DFT results

Within r2SCAN+rVV10, CsNa2Sb (Fm-3m) is found to have a density of 3.90 g/cm³, an energy above competing phases of 35 meV/atom and a cohesive energy of 1.99 eV/atom.

Te$_{2}$Zr$_{3}$ (No. 139) was studied in r2SCAN+rVV10, where its density equals 6.86 g/cm³, its energy above competing phases equals 43 meV/atom, its cohesive energy equals 5.44 eV/atom and its states at Fermi level equals 0.37 per eV per atom.

CsHg (P-1) was studied in GGA-PBE, where its density equals 5.26 g/cm³, its energy above competing phases equals -36 meV/atom, its cohesive energy equals 0.69 eV/atom and its states at Fermi level equals 0.65 per eV per atom. Measurements on CsHg (P-1) find a density of 5.91 g/cm³ (KHg type, triclinic).

Within r²SCAN, Ba$_{2}$Cu$_{3}$P$_{4}$ (No. 72) is found to have a density of 5.47 g/cm³, an energy above competing phases of -27 meV/atom, a cohesive energy of 3.99 eV/atom and a states at Fermi level of 0.28 per eV per atom.

CsFeO2 (Cmce) was studied in GGA-PBE, where its density equals 4.53 g/cm³, its energy above competing phases equals -142 meV/atom and its cohesive energy equals 4.47 eV/atom.

C$_{2}$HfTa (No. 123) was studied in GGA-PBEsol, where its density equals 13.84 g/cm³, its mean distance to the nearest neighbour equals 2.250 Å, its lattice constant a equals 3.198 Å, its lattice constant c equals 4.500 Å and its mean distance from the Hf site to its 6 nearest neighbours equals 2.257 Å. Experiment gives Ta0.5Hf0.5C (alloy, rock salt, Fm-3m) a density of 13.6 g/cm³ (X-ray diffraction).

Cs6OTe2 (Fm-3m) was studied in r2SCAN+rVV10, where its density equals 4.79 g/cm³, its energy above competing phases equals -68 meV/atom and its cohesive energy equals 2.70 eV/atom.

CeCo₃B₂ (P6/mmm, hexagonal) was studied in r²SCAN, where its density equals 8.53 g/cm³, its energy above competing phases equals -13 meV/atom, its cohesive energy equals 5.48 eV/atom and its states at Fermi level equals 0.42 per eV per atom.

B$_{2}$Nb$_{4}$SiTi (No. 140) was studied in r²SCAN, where its density equals 7.00 g/cm³, its cohesive energy equals 6.64 eV/atom and its states at Fermi level equals 0.67 per eV per atom.

Within r2SCAN+D4, LiBi3O4I2 (Cmcm) is found to have a density of 7.61 g/cm³.

Within r²SCAN, BaSr$_{3}$ (No. 221) is found to have a density of 2.80 g/cm³.

Within r2SCAN+U, F$_{3}$TlV (No. 221) is found to have a density of 7.05 g/cm³ and an energy above competing phases of -13 meV/atom.